- intermetallic KAu2Al2 in I4/mmm: GGA-PBE unit-cell volume 227.6 Å³, number of atoms in the cell 10
- SrMgAsCl in R3m: r²SCAN unit cell volume (hexagonal axes) 338.0 Å³, number of atoms in the cell 12
- hafnium ruthenium boride HfRu3B in P4/mbm: r²SCAN cell volume V 266.8 Å³, number of formula units Z 4, volume per atom 13.34 Å³
- intermetallic Au8Sn in I4/mmm: PBEsol+D3(BJ)-ATM unit-cell volume 308.3 Å³, number of formula units Z 2, volume per atom 17.13 Å³
- barium iron tantalate (Ba2FeTaO6) in Fm-3m: r2SCAN+U cell volume 535.2 Å³, number of atoms in the cell 40, volume per atom 13.38 Å³
- ordered Mg0.25Cd0.75Se in P-43m: HSE06+D3 unit-cell volume 216.3 Å³, number of atoms in the cell 8
- indium gallium phosphide In2GaP3 in P3m1: LDA unit-cell volume (Z = 2) 276.7 Å³
- intermetallic La5Sn2Bi2 in Cmce: GGA-PBEsol volume of the conventional unit cell 1178 Å³, number of atoms in the cell 36, volume per atom 32.73 Å³
- sodium niobate (NaNbO3) in Pnma: r²SCAN cell volume 257.8 Å³, number of atoms in the cell 20
- calcium tungsten oxide CaW2O6 in P1: r2SCAN+U unit cell volume 227.5 Å³, number of atoms in the cell 18
- Zn2SeTe in P3m1: Stillinger-Weber (force field) volume of the unit cell 306.7 Å³, number of formula units Z 3, volume per atom 25.56 Å³
- Ca3CdZrTi3O12 in P2: r²SCAN unit cell volume (40 atoms) 466.0 Å³, volume per atom 11.65 Å³
- magnesium zinc sulfide MgZn2S3 in Cmc21: r²SCAN unit cell volume (Z = 4) 494.4 Å³, volume per atom 20.60 Å³
- Pt5Ag in Pm: r²SCAN unit cell volume 93.87 Å³, number of formula units Z 1
- γ-molybdenum monocarbide: r²SCAN unit cell volume 20.68 Å³, number of formula units Z 1
- zinc cadmium tin oxide ZnCdSn3O8 in Cm: GGA-PBEsol unit cell volume (Z = 2) 338.8 Å³
- 2H-silver gallium oxide: r2SCAN+rVV10 unit cell volume 94.72 Å³, number of atoms in the cell 8
- Mo3BN5 in P-1: r²SCAN unit-cell volume (36 atoms) 361.8 Å³
- sodium titanium oxide NaTiO3 in P4mm: PW91 volume of the conventional unit cell 68.19 Å³, number of formula units Z 1
- C18H13N3O in P-1: r2SCAN+rVV10 volume of the unit cell 659.4 Å³, number of formula units Z 2
- intermetallic Cr3Ru4Zn in R-3m: PET-OMat-S (machine-learned potential) cell volume (hexagonal axes, Z = 3) 318.6 Å³, volume per atom 13.28 Å³
- half-Heusler yttrium palladium bismuthide in F-43m: MACE-MPA-0 (machine-learned potential) cell volume (Z = 4) 305.0 Å³
- 3R-MoSSe: GFN1-xTB (tight binding) (remark: doubtful: it relaxed to a cell whose proportions differ from the given one's by over 8%) unit cell volume (hexagonal axes) 167.7 Å³, number of atoms in the cell 9
- CdHg2Te2Se in Cmc21: GGA-PBEsol cell volume V 776.2 Å³, number of formula units Z 4